Simulation summary

HSE06 gives triclinic Zn$_{2}$Hf$_{3}$Ta$_{2}$O$_{13}$ (P1, #1) a unit cell volume of 218.6 Å³ and a number of atoms in the cell of 20. PBE gives monoclinic Ta$_{4}$WTi$_{2}$C$_{7}$ (Cm, #8) a unit-cell volume (28 atoms) of 303.6 Å³. PBEsol gives HfW2C2 (Immm) a cell volume of 125.8 Å³ and a number of formula units Z of 2. r2SCAN gives trigonal NaAl(CO$_{3}$)$_{2}$ (P$\bar{3}$1c, #163) a unit cell volume (20 atoms) of 196.0 Å³. r2SCANh gives rhombohedral Sr$_{7}$Bi$_{12}$MgO$_{38}$ (R3, #146) a conventional cell volume (hexagonal axes, 174 atoms) of 2711 Å³ and a volume per atom of 15.58 Å³. MS-B86bl predicts that trigonal RbCaSbCl$_{6}$ (P312, #149) has a unit cell volume of 338.5 Å³ and a number of formula units Z of 1. BEEF-vdW gives α-TiBr$_{3}$ a volume of the conventional unit cell (hexagonal axes) of 742.5 Å³, a number of atoms in the cell of 24 and a volume per atom of 30.94 Å³. PBE predicts that NbOCl2 (C2) has a unit cell volume of 389.8 Å³ and a number of formula units Z of 4. r2SCAN+rVV10 gives C5H2F4N2 (P21/c) a unit cell volume of 545.5 Å³ and a number of atoms in the cell of 52. r2SCAN+rVV10 predicts that Zr3TaIn2C2 (P3m1) has a unit cell volume of 139.4 Å³ and a number of atoms in the cell of 8. HSE06 gives tetragonal Y$_{3}$Cu$_{2}$Au (P4/mmm, #123) a cell volume (6 atoms) of 132.2 Å³. PBEsol predicts that trigonal HgHfCO (P3m1, #156) has a conventional cell volume (Z = 1) of 66.82 Å³ and a volume per atom of 16.70 Å³. PBEsol predicts that orthorhombic SnHfO$_{4}$ (Cmmm, #65) has a cell volume V (Z = 2) of 147.7 Å³ and a volume per atom of 12.31 Å³. SevenNet-l3i5 (machine-learned potential) gives monoclinic Ta$_{6}$Te (C2/c, #15) a volume of the unit cell of 561.8 Å³, a number of atoms in the cell of 28 and a volume per atom of 20.07 Å³. r2SCAN+rVV10 gives orthorhombic Hf$_{2}$AgNi (Amm2, #38) a volume of the unit cell (8 atoms) of 141.9 Å³. LDA predicts that orthorhombic SnSiO$_{4}$ (Cmmm, #65) has a unit cell volume of 118.3 Å³ and a number of atoms in the cell of 12. r2SCAN+rVV10 gives cubic CoTiF$_{6}$ (Fm$\bar{3}$m, #225) (remark: not the ground state) a conventional cell volume of 458.7 Å³ and a number of atoms in the cell of 32. HSE06 predicts that rhombohedral NaBiSe$_{2}$ (R$\bar{3}$m, #166) has a unit cell volume (hexagonal axes, Z = 3) of 322.8 Å³ and a volume per atom of 26.90 Å³. PBEsol predicts that monoclinic Ba$_{2}$LaIrO$_{6}$ (C2/m, #12) has a unit cell volume of 308.4 Å³ and a number of formula units Z of 2. r2SCAN predicts that cubic Lu$_{3}$Sc$_{2}$Ga$_{3}$O$_{12}$ (Ia$\bar{3}$d, #230) has a conventional cell volume of 1893 Å³, a number of atoms in the cell of 160 and a volume per atom of 11.83 Å³. PET-OMAD-S (machine-learned potential) gives zinc blende InBi a cell volume V of 303.2 Å³ and a number of formula units Z of 4. PBE gives CuV3O7 (C2) a unit cell volume of 266.0 Å³ and a number of atoms in the cell of 22. HSE06 predicts that rhombohedral SrCaTi$_{2}$F$_{12}$ (R$\bar{3}$m, #166) has a unit cell volume (hexagonal axes) of 611.6 Å³ and a number of atoms in the cell of 48. MACE-MPA-0 (machine-learned potential) gives orthorhombic La$_{3}$ZnCdSn$_{2}$ (Imm2, #44) a unit-cell volume of 420.2 Å³ and a number of atoms in the cell of 14.